According to r2SCAN with spin–orbit coupling, conduction electrons in ordered BaTe<sub>0.75</sub>Se<sub>0.25</sub> (Cmmm, #65) has a S (600 K, doping 1e+18 cm⁻³) of -582 uV/K, a S (600 K, doping 1e+19 cm⁻³) of -385 uV/K, a S (600 K, doping 1e+20 cm⁻³) of -196 uV/K and a S (600 K, doping 1e+21 cm⁻³) of -62 uV/K.